Calculated properties

La$_{2}$InSbO$_{7}$ (Imma), at 600 K / r²SCAN / median phonon mean free path for heat conduction 19 nm / median velocity of the phonons responsible for heat conduction 3.1 km s⁻¹ / τ$_{median}$ of heat-conducting phonons 4.3 ps
Mg$_{2}$ScTaO$_{6}$ (R3) / r²SCAN / cohesive energy including spin-orbit coupling 6.47 eV per atom
Ra4TeSeF4 (Cmmm) / HSE06 / formation energy from the elements -3.1 eV per atom
Na$_{4}$Hf$_{2}$Ge$_{3}$O$_{12}$ (R$\bar{3}$c) / r²SCAN / DOS effective mass m$_{d}$* of the conduction band 0.46 m0 / effective conduction band density of states (300 K) 7.8e+18 cm⁻³ / energy separation to the next conduction band 0.95 eV / effective mass (holes) 2.9 m0 / m$_{h}$* (DOS) 3.0 m0 / effective density of states for holes at T = 300 K 1.3e+20 cm⁻³
KMoCl$_{6}$ (Cm) / r²SCAN+U+rVV10 / electron band mass 1.60 m0
Mg6SSe5 (C2/m) / N12 / cell volume per atom 19 Å³ per atom
Na$_{3}$Cd$_{2}$SbO$_{6}$ (C2/m) / r²SCAN / B/G ratio 1.86 / compressional wave velocity 5.32 km s⁻¹ / transverse elastic wave velocity v$_{t}$ 2.98 km s⁻¹ / average speed of sound 3.31 km s⁻¹ / θ$_{Debye}$ 424 K / minimum lattice thermal conductivity 1.2 W/mK
AgRhF$_{4}$ (P2$_{1}$/c), free holes / HSE06 + SOC / thermoelectric power (TEP) at 900 K with doping of 1e+18 per cubic centimetre 764 μV/K / thermoelectric power (TEP) at 900 K with doping of 1e+19 per cubic centimetre 566 μV/K / thermoelectric power (TEP) at 900 K with doping of 1e+20 per cubic centimetre 368 μV/K / thermoelectric power (TEP) at 900 K with doping of 1e+21 per cubic centimetre 175 μV/K
Y$_{3}$Ga$_{2}$Ge$_{3}$ (I4cm) / r²SCAN / reflectance trough wavelength 490 nm / reflectivity at the bottom of the spectral dip 51 %
ordered Zr$_{2}$In$_{0.5}$Ga$_{0.5}$C (P$\bar{6}$m2) / r²SCAN / L* (CIELAB colour) 75 / CIE 1976 a* coordinate -1 / CIELAB b* 2 / metric chroma C*$_{ab}$ 3
Ca3ZrSi2O9 (P21/c) / r²SCAN / root-mean-square displacement of Ca along one axis at 0 K 0.048 Å / root-mean-square displacement of Zr along one axis at 0 K 0.034 Å / root-mean-square displacement of Si along one axis at 0 K 0.041 Å / root-mean-square displacement of O along one axis at 0 K 0.059 Å
Cs2ZrI4Cl2 (C2/m) / r²SCAN+rVV10 / DOS effective mass m$_{d}$* of the conduction band 5.6 m0 / effective conduction band density of states (300 K) 3.3e+20 cm⁻³ / energy separation to the next conduction band 0.27 eV / effective mass (holes) 1.7 m0 / m$_{h}$* (DOS) 4.6 m0 / effective density of states for holes at T = 300 K 2.5e+20 cm⁻³
Mg3CdTe4 (P-43m), Mg on Cd's site, in the growth that favours it most / r²SCAN+rVV10 with HSE06 band edges / formation energy with the Fermi level at midgap -0.01 eV
CuNb2Se4 (P3m1) / r²SCAN+rVV10 / compression modulus 61 GPa
ordered Sr$_{1.5}$Ca$_{0.5}$Au$_{3}$Sn$_{2}$ (R$\bar{3}$m) / r²SCAN / imaginary part of the dielectric constant due to interband transitions at 0.5 eV 58 / imaginary part of the dielectric constant due to interband transitions at 0.75 eV 48 / imaginary part of the dielectric constant due to interband transitions at 1 eV 36 / imaginary part of the dielectric constant due to interband transitions at 1.25 eV 30 / imaginary part of the dielectric constant due to interband transitions at 1.5 eV 24 / imaginary part of the dielectric constant due to interband transitions at 2 eV 19
SnGeSi$_{4}$ (P3m1) / r²SCAN / hole effective mass (harmonic mean over directions) 0.172 m0
fergusonite yttrium niobate, Cl interstitial (Cl$_{i}$) / the study of a defect (r²SCAN, against HSE06's band edges) / ΔE$_{f}$ of the defect at midgap under optimal growth conditions for its formation 5.12 eV / Cl_i formation energy (E$_{F}$ at midgap, elemental Cl reference) 3.92 eV
Tl$_{2}$Ra$_{2}$Cu$_{2}$HgO$_{8}$ (I4mm) / HSE06 / computed band gap 1.3 eV
Cs$_{2}$TlP (Imm2) / r²SCAN+rVV10 / E_above_hull 60 meV atom⁻¹ / crystal binding energy relative to isolated atoms 2.22 eV per atom / theoretical density 4.96 g cm⁻³ / SOC-corrected formation energy -0.364 eV per atom
MnPt$_{3}$Te$_{8}$ (R$\bar{3}$m) / r²SCAN + SOC / spin-only saturation magnetization μ₀M_s 0.11 T
(001)-oriented Ag$_{2}$BeGeS$_{4}$ surface (I$\bar{4}$), top layer half a plane of AgBe, then 2 S, from the bulk band edges / r²SCAN / conduction band minimum below the vacuum level 4.5 eV
Ca$_{5}$MgTe$_{6}$ (C2/m), Li substitutional on Ca (Li$_{Ca}$), site 2a at 0 0 0 / r²SCAN+rVV10 with HSE06 band edges (remark: further charges may be stable) / no. of unpaired electrons for defect charge 0 1 / no. of unpaired electrons for defect charge -1 0.00
LaZnSbO (P4/nmm) / r²SCAN+rVV10 / computed minimum direct band gap 0.18 eV / computed E$_{g}$ (with SOC) 0.00 eV
Hf$_{x}$Zr$_{1-x}$O$_{2}$ (x = 0.25) (Pbca), random solid solution / HSE06 / computed E$_{g}$ (with SOC) 5.47 eV / computed minimum direct band gap 5.63 eV / computed bowing parameter b of the energy gap 0.31 eV
Fr$_{2}$KAsH$_{2}$F$_{4}$ (I4/mmm) / HSE06 / compression modulus 26 GPa
CsDyCdSe3 (Cmcm) / rev-vdW-DF2 / formation energy from the elements -1.4 eV per atom
TaW$_{7}$ (Im$\bar{3}$m) / Eliashberg theory (on r²SCAN's linear response, with PBEsol's spin-orbit correction) / Sommerfeld coefficient γ (r2SCAN, SOC-corrected where applicable) 7.67 mJ/(mol K²) / anisotropic Migdal–Eliashberg critical temperature T$_{c}$ (r²SCAN, SOC-corrected where applicable) 0.0 K / electron-phonon coupling parameter λ$_{el}$-ph 0.20 / isotropic Migdal–Eliashberg critical temperature 0.0 K / λ⟨ω²⟩ (r2SCAN, with any SOC correction) 82 meV² / r2SCAN logarithmically averaged phonon energy ħω_log, with the spin-orbit coupling correction if any 18.9 meV
Zr$_{6}$AsCl$_{15}$ (Im$\bar{3}$m) / r²SCAN / splitting of the top two valence bands 0.00 eV
ordered Sr$_{0.875}$Ca$_{0.125}$Nb$_{2}$O$_{4}$ (Cm) / r²SCANh / computed band gap 1.9 eV
LiGeBiTe3 (P3m1) / MACE-MPA-0 (machine-learned potential) / wavenumber of the lowest-lying optical phonon at the Brillouin zone centre (negative if imaginary) 46.45 1/cm
BaCoO$_{2}$Br (Cmcm) / r²SCAN+U / per-atom electron population of the occupied Ba(5p) states 5.9 / centroid of the occupied Ba 5p PDOS (E$_{VBM}$ = 0) -10.81 eV / per-atom electron population of the occupied Co(3d) states 7.0 / centroid of the occupied Co 3d PDOS (E$_{VBM}$ = 0) -3.29 eV / per-atom electron population of the occupied O(2p) states 5.1 / centroid of the occupied O 2p PDOS (E$_{VBM}$ = 0) -2.47 eV
SrAgIO$_{6}$ (P312) / r²SCAN / electron effective mass in the ab plane 3.5 m0